{"compound": "Zr2Al3", "space_group": "Fdd2", "method": "rVV10", "unit-cell volume [Å³]": 750.4, "number of atoms in the cell": 40}
{"compound": "Ta7Nb", "space_group": "I4/mmm, no. 139", "method": "PBEsol", "conventional cell volume [Å³]": 282.3, "number of formula units Z": 2}
{"compound": "F (fluorine)", "space_group": "Fmmm, no. 69", "method": "r2SCAN+D3(BJ)", "remark": "doubtful: two programs disagree under rVV10", "unit cell volume (8 atoms) [Å³]": 116.5, "volume per atom [Å³]": 14.56}
{"compound": "chalcopyrite silver aluminium sulfide", "space_group": "I-42d, no. 122", "method": "PET-MAD-S 1.6 (machine-learned potential)", "cell volume (16 atoms) [Å³]": 340.4, "volume per atom [Å³]": 21.27}